Task: estimate the r2SCAN+U result for CrMoO<sub>4</sub>F [No. 129].
Answer: spacing between the uppermost valence band and the next one of like spin 0.26 eV

Q: What does r²SCAN give for ordered CaIrIn<sub>0.5</sub>Al<sub>1.5</sub> [No. 8]?
A: The shear modulus G is 38.4 GPa, the elastic modulus (E) is 95.9 GPa, the Poisson's ratio (μ) is 0.25, the density is 6.66 g cm⁻³, the bulk modulus B is 60.6 GPa and the A<sub>U</sub> is 0.82.